First-principles data

Crystal	Symmetry	Theory	Net magnetic moment [μB/atom]
phospham	P2$_{1}$2$_{1}$2$_{1}$, orthorhombic	r2SCAN meta-GGA	0.00
lithium hexafluoroplumbate	Fddd, orthorhombic	r2SCAN meta-GGA	0.00
As1 C2 Ca2 N3	C2, monoclinic	optB86b-vdW	0.00
intermetallic LuZrOs$_{2}$	Fm$\bar{3}$m, cubic	r2SCAN meta-GGA	0.00
intermetallic LaGa$_{4}$	I4/mmm, tetragonal	r2SCAN meta-GGA	0.00
TlCuHfTe3	P21/m	r2SCAN+rVV10	0.00
Ni6MnO7	R-3	r2SCAN+U	0.00
Ni3Ru2Os2O12	C2/m	DFT (PBE)	0.00
AgLaI	P-3m1	r2SCAN+rVV10	0.00
Ge1 Se1 Te1	Pmm2, orthorhombic	r2SCAN+rVV10	0.00
Cl2 Hg3 Se2	I2$_{1}$3, cubic	r2SCAN meta-GGA	0.00
NaHgI (sodium mercury iodide)	Cmcm, orthorhombic	r2SCAN+rVV10	0.00